First-principles data

Formula & Symmetry & Theory & Result \\
\hline
CaCr(PO4)2 & No. 12 & r2SCAN & volume of the unit cell (Z = 2) 280.1 Å³ \\
In3AlP3As & No. 8 & PBEsol & unit cell volume 394.5 Å³; number of formula units Z 2; volume per atom 24.65 Å³ \\